Simulation summary

YSc$_{3}$InN$_{5}$ in Imm2; BEEF-vdW; cell volume V: 251.2 Å³; number of formula units Z: 2
Zr$_{2}$GaSb$_{3}$ in P$\bar{4}$m2; r2SCAN; unit cell volume: 135.5 Å³; number of formula units Z: 1
CuZnSTe in R3m; PBEsol; unit-cell volume (hexagonal axes, 12 atoms): 257.7 Å³; volume per atom: 21.48 Å³
Lu$_{3}$Ni$_{2}$Ge$_{2}$ in Pbcm; PBE; cell volume (Z = 4): 518.6 Å³